DFT results

Formula; Space group; Theory; Result
Cs4K2CuSi2O8; P42/mnm; r²SCAN+U; "volume of the conventional unit cell (Z = 2) 669.1 Å³; volume per atom 19.68 Å³"
Mg3CdHgSeTe4; Cm; DFT (r2SCAN); "volume of the conventional unit cell 659.2 Å³; number of formula units Z 2; volume per atom 32.96 Å³"
Y3Bi2S; P-3m1; r²SCAN+rVV10; "volume of the conventional unit cell (6 atoms) 164.8 Å³; volume per atom 27.47 Å³"
B2 TaRu; Pm-3m; DFT-PBEsol; volume of the conventional unit cell (2 atoms) 30.98 Å³
Fe5Ni6Cu; Cmmm; SevenNet-l3i5 (machine-learned potential); "volume of the conventional unit cell (Z = 2) 272.4 Å³; volume per atom 11.35 Å³"
In2PAs; P-4m2; PET-OMAD-S (machine-learned potential); "volume of the conventional unit cell 107.1 Å³; number of formula units Z 1; volume per atom 26.78 Å³"
KOH; Cmc21; r²SCAN+rVV10; volume of the conventional unit cell (12 atoms) 158.4 Å³
Hf2Zr3N4; P-3m1; DFT-PBEsol; "volume of the conventional unit cell (9 atoms) 116.5 Å³; volume per atom 12.95 Å³"
AmN; Fm-3m; DFT (r2SCAN); "volume of the conventional unit cell 125.2 Å³; number of atoms in the cell 8"
ErPS4; I41/amd; MACE-MPA-0 (machine-learned potential); volume of the conventional unit cell (24 atoms) 566.2 Å³
K2CeSi6O15; C2/c; DFT (r2SCAN); "volume of the conventional unit cell 1352 Å³; number of atoms in the cell 96; volume per atom 14.08 Å³"
Zr2Ir; I4/mcm; MACE-MPA-0 (machine-learned potential); volume of the conventional unit cell (12 atoms) 245.2 Å³
Ta2CoPt2CuAl2; P-4m2; DFT-PBEsol; "volume of the conventional unit cell (8 atoms) 117.1 Å³; volume per atom 14.64 Å³"
FeO2H; Pnnm; DFT-PBE; "volume of the conventional unit cell (Z = 2) 64.40 Å³; volume per atom 8.050 Å³"
Sn2As2Te5; Cm; DFT (LDA); "volume of the conventional unit cell 528.4 Å³; number of atoms in the cell 18"
ZnB12O14(OH)10; P21/c; DFT (r2SCAN); "volume of the conventional unit cell (94 atoms) 835.7 Å³; volume per atom 8.890 Å³"
Rh8Cu; I4/mmm; DFT (r2SCAN); volume of the conventional unit cell (18 atoms) 245.1 Å³
B1 LaS; -; PET-OMAD-S (machine-learned potential); "volume of the conventional unit cell 197.6 Å³; number of atoms in the cell 8; volume per atom 24.70 Å³"
LaPdGeP; P4/nmm; DFT-PBEsol; "volume of the conventional unit cell 165.5 Å³; number of formula units Z 2; volume per atom 20.69 Å³"
Au; I4/mmm; DFT (LDA); "volume of the conventional unit cell 33.46 Å³; number of atoms in the cell 2"
Hf3TiO8; Pm-3m; PBE+U; "volume of the conventional unit cell 127.3 Å³; number of formula units Z 1"
Sn2Si7C3; Cm; PET-OMat-S (machine-learned potential); volume of the conventional unit cell (Z = 2) 401.9 Å³
zinc-blende AlP; F-43m; DFT-PBEsol; volume of the conventional unit cell (8 atoms) 163.5 Å³
GaTcI3Cl4; P21/m; r²SCAN+rVV10; volume of the conventional unit cell (Z = 2) 545.2 Å³
Tl3Fe2PaO6; P-3m1; r²SCAN+U; "volume of the conventional unit cell (12 atoms) 239.9 Å³; volume per atom 19.99 Å³"
BiSb3Se4Te2; Cm; PET-OMAD-S+D3(BJ) (machine-learned potential); "volume of the conventional unit cell 535.2 Å³; number of formula units Z 2; volume per atom 26.76 Å³"
CaCoRuP2; F222; PET-OMat-S (machine-learned potential); "volume of the conventional unit cell 306.4 Å³; number of atoms in the cell 20"
Ni2Cu2In5Bi; P3m1; DFT (r2SCAN); volume of the conventional unit cell (10 atoms) 192.3 Å³
CaRh2Ge2; I4/mmm; DFT-PBEsol; "volume of the conventional unit cell (Z = 2) 175.4 Å³; volume per atom 17.54 Å³"
Pt3Zn3Ge2; R3m; DFT-PBEsol; "volume of the conventional unit cell (hexagonal axes) 389.0 Å³; number of atoms in the cell 24; volume per atom 16.21 Å³"
chalcopyrite MgSnSb2; -; BEEF-vdW; "volume of the conventional unit cell 583.0 Å³; number of atoms in the cell 16"
Ti2Fe2Ir2AlGa; P-4m2; WC; "volume of the conventional unit cell 105.0 Å³; number of formula units Z 1"